Simulation summary

1. KTlBaZn2Si2Te8 [P222], (110) surface: r²SCAN specific surface energy 0.27 J m-2